Simulation summary

At the HSE06 level, Ga2NiSc(001) surface in Cmcm, no. 63 (film 9.6 angstroms in thickness) shows a calculated band gap of 0.00 eV.
According to HSE06, IrRh2Ga3 in P4/mmm has a calculated band gap of 0.00 eV.
At the HSE06 level, SnCaSr in Pnma, no. 62 shows a calculated band gap of 0.64 eV.
At the HSE06 level, C11H20N2O4 in P-1, no. 2 shows a calculated band gap of 5.95 eV.